Simulation summary

* MnWO7Se (space group P-3): HSE06+D3 volume of the conventional unit cell 763.2 Å³, number of formula units Z 6
* MnAl2GeO6 (space group R3): r2SCAN+U volume of the conventional unit cell (hexagonal axes, Z = 3) 279.6 Å³, volume per atom 9.320 Å³
* WNbO5 (space group I4mm): PET-OMat-S (machine-learned potential) volume of the conventional unit cell 269.9 Å³, number of atoms in the cell 14
* alpha-Cr: GGA-PBE volume of the conventional unit cell 23.00 Å³, number of atoms in the cell 2, volume per atom 11.50 Å³
* Zr2AuB2 (space group Cmmm): r2SCAN+SOC volume of the conventional unit cell 142.3 Å³, number of formula units Z 2
* GaSrN (space group P4/nmm): MACE-MPA-0 (machine-learned potential) volume of the conventional unit cell 115.8 Å³, number of formula units Z 2
* CdPbS2 (space group I4/mcm): GGA-PBE volume of the conventional unit cell (Z = 4) 371.3 Å³, volume per atom 23.20 Å³
* Ge3P4 (space group P63/m): GGA-PBE volume of the conventional unit cell (14 atoms) 341.4 Å³
* AgSiAs (space group R3m): PET-OMat-S (machine-learned potential) volume of the conventional unit cell (hexagonal axes, Z = 3) 214.4 Å³
* Cd2Mg2KP3 (space group R-3m): DFT-LDA volume of the conventional unit cell (hexagonal axes) 537.4 Å³, number of formula units Z 3, volume per atom 22.39 Å³
* Rh2RuTi3 (space group P4/mmm): r²SCAN volume of the conventional unit cell 87.71 Å³, number of formula units Z 1, volume per atom 14.62 Å³
* Sn3GeSSe7 (space group Cm): PET-MAD-S 1.6+D3(BJ) (machine-learned potential) volume of the conventional unit cell 596.6 Å³, number of formula units Z 2
* eta-InCu2 (space group P63/mmc): GGA-PBE volume of the conventional unit cell 92.22 Å³, number of formula units Z 2, volume per atom 15.37 Å³
* W2Nb (space group Fd-3m): SCAN volume of the conventional unit cell 411.3 Å³, number of formula units Z 8, volume per atom 17.14 Å³
* VNb2Sr3O9 (space group P-3m1): r2SCAN+U volume of the conventional unit cell (Z = 1) 192.6 Å³
* Zn16In2O19 (space group Immm): r²SCAN volume of the conventional unit cell 859.1 Å³, number of atoms in the cell 74
* TbLiTe2 (space group I41/amd): r2SCAN+rVV10 volume of the conventional unit cell 462.1 Å³, number of formula units Z 4
* BiYAl2O6 (space group Cm): GGA-PBEsol volume of the conventional unit cell 231.5 Å³, number of formula units Z 2
* PdPt (space group P-6m2): GGA-PBEsol volume of the conventional unit cell (Z = 1) 29.68 Å³
* stibnite (Sb2S3): r2SCAN+D3(BJ) volume of the conventional unit cell (Z = 4) 492.2 Å³
* HfTaSe4 (space group P2/m): DFT-LDA volume of the conventional unit cell 130.5 Å³, number of atoms in the cell 6
* La3Sb2Te (space group P-3m1): r2SCAN+SOC volume of the conventional unit cell 209.9 Å³, number of formula units Z 1
* Hf2Nb2C3N (space group Pmmm): r²SCAN volume of the conventional unit cell 93.68 Å³, number of atoms in the cell 8
* Sr4SbPBr2 (space group P21/m): PET-OMat-S (machine-learned potential) volume of the conventional unit cell (16 atoms) 568.3 Å³